With r2SCAN+U, we obtain for Ba2MgNpO6 (space group Fm-3m) an absolute local spin moment on Np including SOC of 0.97 Bohr magnetons.
With r2SCAN with HSE06 band edges, we obtain for Ce_Hf in CeHf₃O₈ (space group P1̄) (site 2i at 0.22 0.71 0.48) (remark: further charges may be stable) a number of unpaired electrons (q = +3) of 1, a number of unpaired electrons (q = +1) of 1 and a number of unpaired electrons (q = 0) of 0.00.
Calculations on a (201) slab of LiLu₂Mg₂AsS₄ (space group C2/m) with r2SCAN yield a surface energy of 0.6 J m-2.
Calculations on InAlSb₂ (space group R3m) with r2SCAN yield a calculated smallest valence-to-conduction band separation at the same k-point of 0.86 eV.